With r2SCAN meta-GGA, we obtain for AgCr₂Se₄ (Fd-3m) a largest site-resolved magnetic moment of 2.90 Bohr magnetons, a spontaneous magnetization of 0.41 T, an absolute value of the spin polarization at E_F of 47 % and an energy of the lowest non-ferromagnetic order relative to the ferromagnetic state of 40 meV per magnetic atom.
With r2SCAN meta-GGA, we obtain for CaCu5-type YFe₅ a largest site-resolved magnetic moment of 2.77 Bohr magnetons, a spontaneous magnetization of 1.58 T, an absolute value of the spin polarization at E_F of 65 % and an energy of the lowest non-ferromagnetic order relative to the ferromagnetic state of 163 meV per magnetic atom.
Calculations on Mg₂MnF₆ (P4₂/mnm) with r2SCAN meta-GGA (remark: the magnetic order is undecided) yield a largest site-resolved magnetic moment of 4.23 Bohr magnetons, a spontaneous magnetization of 0.56 T and an energy of the lowest non-ferromagnetic order relative to the ferromagnetic state of 0.0 meV per magnetic atom.
With r2SCAN meta-GGA, we obtain for Cu₂TaO₄ (Cc) a largest site-resolved magnetic moment of 0.60 Bohr magnetons, a spontaneous magnetization of 0.03 T, an absolute value of the spin polarization at E_F of 100 % and an energy of the lowest non-ferromagnetic order relative to the ferromagnetic state of -29 meV per magnetic atom.
With r²SCAN+U, we obtain for Co7(CO3)(P2O7)3 (P-1) (remark: the magnetic order is undecided) a largest site-resolved magnetic moment of 2.64 Bohr magnetons, a spontaneous magnetization of 0.08 T and an energy of the lowest non-ferromagnetic order relative to the ferromagnetic state of -2 meV per magnetic atom.
With r2SCAN meta-GGA, we obtain for MgV3O8 (P1) a largest site-resolved magnetic moment of 0.64 Bohr magnetons and a spontaneous magnetization of 0.08 T.
With r2SCAN meta-GGA, we obtain for MgNiFeRuO₆ (R3) a largest site-resolved magnetic moment of 3.80 Bohr magnetons, a spontaneous magnetization of 0.69 T and an energy of the lowest non-ferromagnetic order relative to the ferromagnetic state of -171.4 meV per magnetic atom.
Calculations on Ni3SnO5 (Pca21) with r²SCAN+U+rVV10 yield a largest site-resolved magnetic moment of 1.66 Bohr magnetons, a spontaneous magnetization of 0.00 T and an energy of the lowest non-ferromagnetic order relative to the ferromagnetic state of -90 meV per magnetic atom.